Computed values

Crystal & Space group & Theory & Result \\
\hline
Au$_6$GeSO$_8$ & I4$_1$/amd & MACE-MPA-0 (machine-learned potential) & unit cell volume (Z = 4) 926.4 Å³ \\
ZrSiO4 & P21/m & MACE-MPA-0 (machine-learned potential) & unit-cell volume (Z = 2) 132.8 Å³ \\
CuI & P$\bar{3}$m1 & r2SCAN meta-GGA & unit cell volume (Z = 2) 110.7 Å³ \\
Ga$_2$SeS & Cm & rVV10 & conventional cell volume 577.5 Å³; number of formula units Z 6 \\
Sn$_6$S$_2$SeTe$_3$ & Pmmm & PET-OMAD-S (machine-learned potential) & unit cell volume 337.1 Å³; number of atoms in the cell 12 \\
Ni8Pt & I4/mmm & r2SCAN meta-GGA & cell volume V 200.3 Å³; number of formula units Z 2; volume per atom 11.13 Å³ \\
TbMn4Al8 & I4/mmm & DFT (PBE) & conventional cell volume 393.4 Å³; number of atoms in the cell 26; volume per atom 15.13 Å³ \\
K$_4$CaF$_6$ & R$\bar{3}$c & r2SCAN meta-GGA & unit cell volume (hexagonal axes, 66 atoms) 1179 Å³ \\
Sc$_2$In$_2$GaN$_5$ & R$\bar{3}$m & r2SCAN meta-GGA & volume of the conventional unit cell (hexagonal axes) 343.9 Å³; number of formula units Z 3 \\
D022 TaAl$_3$ & I4/mmm & DFT (PBEsol) & unit-cell volume 125.2 Å³; number of formula units Z 2 \\
CdMgW2O8 & P2 & DFT-LDA & volume of the conventional unit cell 137.3 Å³; number of formula units Z 1; volume per atom 11.44 Å³ \\
rock-salt YbP & - & r2SCAN meta-GGA & unit cell volume 176.2 Å³; number of formula units Z 4; volume per atom 22.02 Å³ \\